Task: estimate the r²SCAN result for interstitial boron (B<sub>i</sub>) in Y<sub>5</sub>ZrN<sub>6</sub> (space group C2/m, No. 12).
Answer: binding energy E<sub>b</sub> of one inserted B atom -3.25 eV, lattice volume expansion due to a single boron interstitial 15.5 Å^3 and change in the cell's net magnetic moment due to a single boron interstitial 0.00 μ_B